First-principles data

Compound, Space group, Case, Theory, Remark, Result
MgCdO2, R3m, Mg-site Li, r2SCAN with HSE06 band edges, further charges may be stable, number of unpaired electrons (q = 0) 1; number of unpaired electrons (q = -1) 0.00
V4Mo, R-3m, -, DFT-r2SCAN, -, reflectance at a wavelength of 450 nm 54 %; reflectance at a wavelength of 550 nm 57 %; reflectance at a wavelength of 633 nm 58 %; reflectance at a wavelength of 650 nm 58 %
zinc antimonate (ZnSb2O6), P42/mnm, -, "the study of doping limits (r2SCAN, against HSE06's band edges)", -, "lowest Fermi level attainable by p-type doping, referenced to the VBM 1.56 eV; n-type doping limit below the CBM -1.44 eV"
Co2Ni2Cu, P-3m1, -, DFT-r2SCAN, -, volume 10.8 Å3/atom
CuIrS2, P2/m, -, DFT-r2SCAN, -, electric field gradient (EFG) V_zz at copper nuclei 7.34 ×10²¹ V/m²; asymmetry parameter η of the Cu EFG tensor 0.68; Cu quadrupolar coupling magnitude 39.0 MHz; highest Cu NQR frequency 21.0 MHz
Li2Ca4Si4O13, P-1, -, DFT-r2SCAN, -, volume 12.3 Å3/atom
MgZn7O8, P3m1, -, r2SCAN shifted to the HSE06 gap, -, n_⊥c (λ = 589 nm) 1.96; refractive index at 589 nm for light polarized along c 1.97
antimony trioxide (Sb2O3), Pccn, conduction electrons, r2SCAN with spin–orbit coupling, -, "Seebeck coefficient (1e+18 cm⁻³ doping, 900 K) -633 μV/K; Seebeck coefficient (1e+19 cm⁻³ doping, 900 K) -435 μV/K; Seebeck coefficient (1e+20 cm⁻³ doping, 900 K) -244 μV/K; Seebeck coefficient (1e+21 cm⁻³ doping, 900 K) -100 μV/K"
P21/c LaTaO4(100) on I-42d CuInS2(110), -, -, r2SCAN+rVV10 with HSE06 band edges, -, VBM of LaTaO4 relative to CuInS2 -2.84 eV; CBM of LaTaO4 relative to CuInS2 0.968 eV
AlGe3MoN5, P1, -, DFT-r2SCAN, -, formation energy with respect to competing phases 15 meV/atom; density of states at the Fermi energy 0.04 per eV per atom
WNi5Pt6, Immm, -, r2SCAN with spin–orbit coupling, -, magnetization due to electron spin 0.15 T
Pna21 BeSiN2(010) on R-3c Ga2O3(10-11), -, -, r2SCAN+rVV10, -, separation work 2.38 J m⁻²; shortest film–substrate distance 1.60 Å; interface dipole Δ 0.177 eV
silver copper sulfide (AgCuS), Cmcm, -, DFT-r2SCAN, -, K_0 51 GPa
Bi2NiCrO6, P21/c, -, r2SCAN+U, -, electric field gradient (EFG) V_zz at bismuth nuclei -14.5 ×10²¹ V/m²; asymmetry parameter η of the Bi EFG tensor 0.41; Bi quadrupolar coupling magnitude 148 MHz; highest Bi NQR frequency 24.3 MHz; electric field gradient (EFG) V_zz at nickel nuclei -0.96 ×10²¹ V/m²; asymmetry parameter η of the Ni EFG tensor 0.15
CeCuAsH, P-3m1, -, DFT-r2SCAN, -, interband part of Im ε(ω) at a photon energy of 3 eV 12; interband part of Im ε(ω) at a photon energy of 5 eV 7.5
Mg2HfNb3N6, C2/m, -, DFT-r2SCAN, -, interband part of Im ε(ω) at a photon energy of 3 eV 4.7; interband part of Im ε(ω) at a photon energy of 5 eV 4.1
HfZnGa2, P4/mmm, -, "phonons alone in PBEsol, at 300 K, with spin-orbit coupling", -, intrinsic (phonon-limited) resistivity ρ_e-ph at room temperature with spin-orbit coupling (SOC) 8.69 μΩ cm; electron mean free path at room temperature including spin-orbit coupling 15.7 nm
Sr3Ge2P4, P21/c, -, r2SCAN+rVV10, -, density of states effective mass for electrons 1.7 m0; conduction-band effective DOS at room temperature 5.4e+19 cm^-3; energy offset of the second conduction band from the first 0.00 eV; effective mass of holes 0.82 m0; valence band DOS mass 0.98 m0; effective DOS N_v (T = 300 K) 2.4e+19 cm^-3
Y3ZnS2, Immm, -, isotropic Eliashberg theory in r2SCAN, -, "isotropic Eliashberg T_c (r2SCAN, SOC-corrected where applicable) 0.0 K"
hexagonal FeInO3 (10-11), -, "top layer half a layer of In, then 2 O", r2SCAN+U, -, depth of empty surface states below the conduction band minimum 0.55 eV; direction-averaged surface stress (tensile positive) 1.0 N/m
Ga4BiAs3, Amm2, at a temperature of 600 K, r2SCAN+rVV10, -, median mean free path of heat-carrying phonons 29 nm; median group velocity of heat-carrying phonons 2.0 km s⁻¹; median lifetime of the phonons responsible for heat conduction 17 ps
Ag2BeSnSe4, I-4, "vacant Ag site, Wyckoff position 2a at (0, 0, 0), chemical potentials most favourable to the defect", r2SCAN+rVV10 with HSE06 band edges, -, defect formation energy at the valence band maximum (q = 0) 0.91 eV; defect formation energy at the valence band maximum (q = -1) 0.97 eV
NaEuPO4, Cmcm, -, DFT-r2SCAN, -, theoretical lowest direct bandgap 0.27 eV
Cd2GaSbO6, R3, -, DFT-r2SCAN, -, volume 11.4 Å3/atom